DFT results

## LaAgMgSe3 (space group Pnma)
PET-MAD, harmonic, at constant volume, on a structure that the potential relaxed and DFT didn't results
harmonic heat capacity at 298 K by a learned potential: 144.6 J/(mol K)

## Ca4PdAg (space group P4/mcc)
DFT-r2SCAN results
energy above hull: 33 meV/atom
cohesive energy: 2.91 eV/atom
states at Fermi level: 0.63 per eV per atom
unenhanced Sommerfeld coefficient: 8.88 mJ/(mol K²)
density: 3.53 g/cm³

## ZrCoAl5 (space group P4/mmm)
DFT-r2SCAN results
energy above hull: 0.0 meV/atom
cohesive energy: 4.55 eV/atom
states at Fermi level: 0.29 per eV per atom
unenhanced Sommerfeld coefficient: 4.69 mJ/(mol K²)
density: 4.24 g/cm³

## ScHf2Al9 (space group P4/mmm)
DFT-r2SCAN results
energy above hull: 14 meV/atom
cohesive energy: 4.53 eV/atom
states at Fermi level: 0.33 per eV per atom
unenhanced Sommerfeld coefficient: 9.2 mJ/(mol K²)
density: 5.30 g/cm³
formation energy with spin-orbit coupling: -0.438 eV/atom

## MnGaAlSe4 (space group I-4)
r2SCAN+rVV10 results
vibrational entropy (50 K): 32.2 J/(mol K)
vibrational entropy (100 K): 88.2 J/(mol K)
vibrational entropy (200 K): 177.8 J/(mol K)
vibrational entropy (298 K): 240.1 J/(mol K)
vibrational entropy (600 K): 357.0 J/(mol K)
vibrational entropy (1000 K): 445.2 J/(mol K)

## Zr6PdIn (space group Pm-3)
DFT-r2SCAN results
energy above hull: 48 meV/atom
cohesive energy: 5.36 eV/atom
states at Fermi level: 1.09 per eV per atom
unenhanced Sommerfeld coefficient: 20.48 mJ/(mol K²)
density: 7.46 g/cm³

## KLiHfCl6 (space group P-31c)
r2SCAN+rVV10 results
vibrational entropy (50 K): 60.3 J/(mol K)
vibrational entropy (100 K): 137.7 J/(mol K)
vibrational entropy (200 K): 257.4 J/(mol K)
vibrational entropy (298 K): 338.4 J/(mol K)
vibrational entropy (600 K): 489.6 J/(mol K)
vibrational entropy (1000 K): 603.0 J/(mol K)

## MgCu4Sn-type PrMgNi4
DFT-r2SCAN results
isochoric heat capacity (50 K): 36.0 J/(mol K)
isochoric heat capacity (100 K): 92.4 J/(mol K)
isochoric heat capacity (200 K): 130.8 J/(mol K)
isochoric heat capacity (298 K): 141.0 J/(mol K)
isochoric heat capacity (600 K): 147.6 J/(mol K)
isochoric heat capacity (1000 K): 148.8 J/(mol K)

## CuCd26Se26I (space group F-43m), element: I
r2SCAN, harmonic, at constant volume results
harmonic heat capacity at 298 K by r2SCAN: 1301 J/(mol K)

## ordered K0.75Na0.25LaO2 (space group Pmm2)
r2SCAN, harmonic results
ratio of the lowest phonon gap's upper edge to its lower (1 if there is no gap) by r2SCAN: 1
zero-point energy by r2SCAN: 40.0 meV per atom
vibrational entropy at 298 K by r2SCAN: 117.6 J/(mol K)

## cubic perovskite BaNbO3
PBEsol+DMFT results
electronic heat capacity coefficient γ: 4.385 mJ/(mol K²)

## Fe0.61Co0.19W0.05B0.15 glass
DFT-r2SCAN results
remark: a learned potential made the glass
vibrational entropy at 300 K: 3.25 k_B per atom
zero-point energy: 45.0 meV/atom

## Ga(IO3)3 (space group P63)
r2SCAN, harmonic, at constant volume results
harmonic heat capacity at 298 K by r2SCAN: 247 J/(mol K)

## Ca2LaRuO6 (space group P-1)
DFT-r2SCAN results
isochoric heat capacity (50 K): 32 J/(mol K)
isochoric heat capacity (100 K): 86 J/(mol K)
isochoric heat capacity (200 K): 163 J/(mol K)
isochoric heat capacity (298 K): 200 J/(mol K)
isochoric heat capacity (600 K): 235 J/(mol K)
isochoric heat capacity (1000 K): 244 J/(mol K)

## BaSrF4 (space group P4/mmm)
r2SCAN, quasi-harmonic to first order, at constant pressure, with the electrons' part, if any results
heat capacity at constant pressure at 300 K by r2SCAN: 142.2 J/(mol K)

## Y6SiSe5 (space group C2/m)
DFT-r2SCAN results
energy above hull: 0.0 meV/atom
cohesive energy: 5.41 eV/atom
states at Fermi level: 0.39 per eV per atom
unenhanced Sommerfeld coefficient: 11.0 mJ/(mol K²)
density: 5.46 g/cm³

## L12 Ni3Ge (space group Pm-3m), double counting: fixed, bands: r2scan, kelvin: 600
r2SCAN+DMFT at 600 K with a fixed double counting results
magnetic ions' share of the states at the poorer edge of the gap by DMFT, taken as 0 if there is no gap or a wide band sets it: 0.00 %
electronic heat capacity coefficient by DMFT: 7.76 mJ/(mol K²)

## Ba3Rh6PtB2 (space group R-3m)
DFT-r2SCAN results
energy above hull: 0.0 meV/atom
cohesive energy: 5.19 eV/atom
states at Fermi level: 0.47 per eV per atom
unenhanced Sommerfeld coefficient: 13.2 mJ/(mol K²)
density: 9.79 g/cm³
formation energy with spin-orbit coupling: -0.452 eV/atom

## IrPS (space group P213)
DFT-r2SCAN results
isochoric heat capacity (50 K): 7.2 J/(mol K)
isochoric heat capacity (100 K): 24.0 J/(mol K)
isochoric heat capacity (200 K): 49.8 J/(mol K)
isochoric heat capacity (298 K): 61.2 J/(mol K)
isochoric heat capacity (600 K): 71.1 J/(mol K)
isochoric heat capacity (1000 K): 73.5 J/(mol K)

## Pt4Al3Sn5 (space group P-43m)
DFT-r2SCAN results
mean linear thermal expansion coefficient at 300 K: 10.31 10⁻⁶/K
mean Grüneisen parameter at 300 K: 1.970
heat capacity at constant pressure at 300 K: 292.6 J/(mol K)
entropy at 298.15 K: 440.4 J/(mol K)

## ordered In0.4Ga0.6 (space group Fdd2)
DFT-r2SCAN results
energy above hull: 74 meV/atom
cohesive energy: 2.59 eV/atom
states at Fermi level: 0.38 per eV per atom
unenhanced Sommerfeld coefficient: 0.89 mJ/(mol K²)
density: 6.69 g/cm³

## Y6Sb5S (space group C2/m)
r2SCAN+rVV10 results
energy above hull: 16 meV/atom
cohesive energy: 5.13 eV/atom
states at Fermi level: 0.19 per eV per atom
unenhanced Sommerfeld coefficient: 5.3 mJ/(mol K²)
density: 5.78 g/cm³
formation energy with spin-orbit coupling: -1.540 eV/atom

## Ba2LaIn2Sb4 (space group C2/m)
r2SCAN+rVV10 results
energy above hull: 54 meV/atom
cohesive energy: 3.73 eV/atom
states at Fermi level: 0.38 per eV per atom
unenhanced Sommerfeld coefficient: 8.01 mJ/(mol K²)
density: 6.00 g/cm³
formation energy with spin-orbit coupling: -0.942 eV/atom

## Er5Sb3 (space group P63/mcm)
r2SCAN+rVV10 results
isochoric heat capacity (50 K): 99.2 J/(mol K)
isochoric heat capacity (100 K): 162.4 J/(mol K)
isochoric heat capacity (200 K): 188.8 J/(mol K)
isochoric heat capacity (298 K): 194.4 J/(mol K)
isochoric heat capacity (600 K): 198.4 J/(mol K)
isochoric heat capacity (1000 K): 199.2 J/(mol K)